Computed values

α-MoSi2
functional: PET-OMat (a learned potential that was trained on PBE), at its own relaxed structure and not DFT's
cell volume (6 atoms): 81.36 Å³

orthorhombic NaLi2VS2Se2 (No. 35)
functional: vdW-DF2
volume of the conventional unit cell: 513.5 Å³
number of formula units Z: 2

triclinic Al4GaN3As2 (No. 1)
functional: PET-MAD-S 1.6 (machine-learned potential)
unit cell volume (10 atoms): 145.1 Å³

tetragonal ordered Hf0.5Ti0.5O2 (No. 88)
functional: r2SCAN
unit cell volume: 254.6 Å³
number of atoms in the cell: 24